Simulation summary

| Formula | Symmetry | System | Method | E_form [eV] |
|---|---|---|---|---|
| B2 Co9 Ge4 | I-42m, #121 | neutral oxygen at an interstitial site, 30-atom cell, from the pure elements | r²SCAN | 0.7 |
| cubic antiperovskite Mg3AsN | - | neutral nitrogen vacancy, N-rich | r²SCAN | 4.4 |